Simulation summary

Q: What does r2SCAN meta-GGA give for Tc2C (P6_3/mmc)?
A: The reflectance (λ = 450 nm) is 63 %, the reflectance (λ = 550 nm) is 61 %, the reflectance (λ = 633 nm) is 54 % and the reflectance (λ = 650 nm) is 53 %.

Task: estimate the BEEF-vdW result for the (100) facet of V2Pt3Pd (Cmmm) (7.7 Å film) (remark: doubtful: it includes the strain energy of another functional's geometry).
Answer: specific surface energy 2.08 J/m^2